At the r²SCAN level, chalcopyrite-type NaPN₂ shows an electric field gradient Vzz at N of 6.13 ×10²¹ V/m², a nitrogen electric field gradient (EFG) asymmetry parameter of 0.10, an absolute value of the nuclear quadrupole coupling constant of nitrogen of 3.03 MHz and a highest-frequency N NQR line of 2.35 MHz.
According to r²SCAN, Ba4IrO6 in R-3c has a V/N of 17.4 Å³/atom.
According to r²SCAN+rVV10 with HSE06 band edges, a film of zinc-blende BN(100) on orthorhombic CsPbBr₃(010) has a barrier height for holes going from BN to CsPbBr₃ of -0.62 eV.
According to r²SCAN+rVV10 with HSE06 band edges, a selenium vacancy in Mg₂Cd₃Se₅ in I-4m2, no. 119 (direct coordinates 0 0.5 0.25, Wyckoff symbol 2c) has a (0/2+) level relative to the valence band maximum of 1.05 eV and a (0/2+) level's depth below the conduction band minimum of 1.21 eV.
At the r²SCAN+rVV10 level, I4/mmm Gd2BiO2(001) on Fm-3m LiF(100) shows a shortest distance across the interface of 3.39 Å and an interface dipole (ID) of 0.233 eV.
At the r²SCAN+rVV10 shifted to the HSE06 gap level, KNa₂AcBr₆ in R3, no. 146 shows a photon energy at which the direct absorption coefficient reaches 1 μm⁻¹ of 5.74 eV, a theoretical E_onset − Eg of 0.03 eV, a photon energy at which the direct absorption coefficient reaches 10 μm⁻¹ of 6.21 eV, a linear absorption coefficient (direct transitions, 589 nm) of 0.00 per μm and an ideal solar cell efficiency for a 0.5 μm thick absorber with direct absorption only of 0.0 %.
According to r²SCAN+rVV10 with HSE06 band edges, a film of cubic CdS(110) on tetragonal AlInP₂(100) [zincblende (110)], fit 3 (remark: this method missed its lab check) has a barrier height for holes going from CdS to AlInP₂ of -0.90 eV and a barrier height for electrons going from AlInP₂ to CdS of -0.98 eV.
According to r²SCAN, Ba2PtCuAl4 in Amm2 has an average DOS within approximately ±0.2 eV of the Fermi level of 0.499 states/eV per atom, a polycrystalline shear modulus in the Voigt-Reuss-Hill approximation of 31.59 GPa, a Young's modulus (Voigt–Reuss–Hill average) of 79.37 GPa, a VRH Poisson's ratio of 0.256, a polycrystalline longitudinal sound velocity of 4.177 km/s and a speed of sound (shear waves, polycrystal) of 2.391 km/s.
At the r²SCAN+rVV10 level, silver on the nickel site in L21 MgNi₂Sb (on 1 of 16 sublattice sites) shows an average DOS within approximately ±0.4 eV of the Fermi level of 0.421 states/eV per atom.
At the r²SCAN+rVV10 level, LaAgSe2 in Pm shows a me* (7° from [100]) of 0.25 mₑ, an electron effective mass me* along the b direction of 0.49 mₑ and an electron effective mass in a direction tilted 7 degrees from the perpendicular to the ab plane of 0.88 mₑ.
According to r²SCAN, the Zr₃AlC(001) surface in Cmcm, no. 63 (terminated by ZrAl over Zr) has a work function φ of 3.83 eV.
According to r²SCAN, PtCuAu2 in P4/mmm has a reflectivity at 450 nm of 54 %, a reflectivity at 550 nm of 60 %, a reflectivity at 633 nm of 63 % and a reflectivity at 650 nm of 64 %.
At the HSE06 level, Mg₃HgPo₄ in I-42m, no. 121 shows a theoretical smallest valence-to-conduction band separation at the same k-point of 1.03 eV.
At the Boltzmann equation in PET-MAD, on a structure that the potential relaxed and DFT didn't level, Sr₃PbSc₂Ga₂O₁₀ in P1, no. 1 (temperature: 300) shows a MLIP-BTE fraction of phonon thermal conductivity arising from intermode tunneling at 300 K of 45.23 %, a MLIP-BTE ratio of four-phonon to total scattering for heat-conducting modes at T = 300 K of 10.7 %, a mean free path above which phonons carry half of the heat at 300 K (Boltzmann transport, machine-learned potential) of 1.9 nm, a κ_lat (a axis, 300 K, MLIP-BTE) of 1.52 W/(m K), a κph,b (300 K, MLIP + BTE) of 1.55 W/(m K) and a lattice thermal conductivity along the c axis at 300 K (BTE, MLIP) of 1.52 W/(m K).
According to r²SCAN, the 119Sn Mössbauer spectrum of Nb₆SnSb in Amm2, no. 38 has a tin isomer shift referenced to SnO₂ or CaSnO₃ of 1.44 mm/s, a Sn Mössbauer ΔEQ of -0.15 mm/s, an electric field gradient Vzz at Sn of 1.65 ×10²¹ V/m² and a tin electric field gradient (EFG) asymmetry parameter of 0.72.
According to r²SCAN, Cs₂Pt(IO₃)₆ in R-3, no. 148 has a 2p orbital population per O atom (occupied states) of 4.9 and a DOS-weighted average of E − E_VBM over occupied O 2p states of -2.51 eV.
At the PBEsol level, RaPbTeO6 in P312 (remark: doubtful) shows a hole effective mass mh* harmonically averaged over directions of 2.655 mₑ.
According to r²SCAN, PaFeSi in Cmcm, no. 63 has an electric field gradient Vzz at Fe of 8.60 ×10²¹ V/m², an iron electric field gradient (EFG) asymmetry parameter of 0.12, an electric field gradient Vzz at Si of 2.18 ×10²¹ V/m² and a silicon electric field gradient (EFG) asymmetry parameter of 0.20.
At the r²SCAN level, La3AuO6 in P2/m shows a bulk modulus K of 123 GPa.
At the r²SCAN+U level, Ca₂CrTaO₆ in C2/m, no. 12 shows a V/N of 11.6 Å³/atom.
According to HSE06, In₅GaP₄Sb₂ in Cm, no. 8 (biaxial ε∥ = +1.6%, (001) plane) has a theoretical smallest direct gap of 0.443 eV.
At the PBEsol+D3(BJ) level, Cd₂Hg₂Se₃Te in Pm, no. 6 shows a ΔHf of -0.27 eV per atom.
At the r²SCAN level, Hf₂TiAgC in P4/mmm, no. 123 shows a L* value of 74, an a* (CIELAB colour) of -2, a colour coordinate b* of -2 and a CIELAB chroma C* of 3.
According to r²SCAN+rVV10, bilayer CrAgP2Se6 (remark: this method failed a lab check: work of separation) has a W_sep of 0.259 J/m2.